DFT results

[r2SCAN meta-GGA] CuPtCo₂O₄ (P2/c): volume of the unit cell (Z = 2) = 160.9 Å³
[PET-OMat-S (machine-learned potential)] Ca₃LaGe₈ (P4̄m2): volume of the unit cell = 289.3 Å³, number of atoms in the cell = 12
[r2SCAN+rVV10] NiPtAl2 (Fm-3m): volume of the unit cell (16 atoms) = 209.1 Å³
[DFT (PBEsol)] zinc-blende CdS (F4̄3m): volume of the unit cell (8 atoms) = 198.4 Å³
[r2SCAN meta-GGA] LaPdGa₂Si (Imm2): volume of the unit cell = 189.8 Å³, number of formula units Z = 2
[r2SCAN meta-GGA] CsTa(BO₃)₂ (I4₁/amd): volume of the unit cell (Z = 4) = 623.2 Å³
[r2SCAN meta-GGA] MgZnO₂ (P4/mmm): volume of the unit cell = 38.09 Å³, number of atoms in the cell = 4
[r2SCANh] ReAlSn (I4mm): volume of the unit cell (Z = 2) = 97.20 Å³
[r2SCAN+rVV10] Te (Pnnm): volume of the unit cell (6 atoms) = 221.8 Å³
[DFT (PBEsol)] InGa₂AlP₄ (I4̄): volume of the unit cell = 342.1 Å³, number of atoms in the cell = 16
[r2SCAN+U] CoZr₄(AsO₄)₆ (P1̄): volume of the unit cell = 1087 Å³, number of formula units Z = 2
[MS2] hexagonal close-packed Lu: volume of the unit cell (2 atoms) = 56.15 Å³, volume per atom = 28.08 Å³
[r2SCAN meta-GGA] Ba(BF₄)₃ (P6₃/m): volume of the unit cell (32 atoms) = 491.5 Å³
[DFT (PBEsol)] Fe3Ni2 (I4/mmm): volume of the unit cell = 109.1 Å³, number of formula units Z = 2
[r2SCAN meta-GGA] LaNiZnSi (Cmmm): volume of the unit cell (Z = 4) = 301.6 Å³
[PET-MAD-S 1.6 (machine-learned potential)] NaInH₄ (R3̄m): volume of the unit cell (hexagonal axes) = 201.5 Å³, number of atoms in the cell = 18, volume per atom = 11.20 Å³